Simulation summary

compound & symmetry & system & theory & net spin magnetization integrated over the cell [Bohr magnetons] & maximum local spin moment [Bohr magnetons] \\
\hline
ordered MgSn0.5Si0.5N2 & I-4, no. 82 & boron atom occupying a silicon lattice site (B(Si)), 1 in every 4 substituted & LDA & 1 & 0.174 \\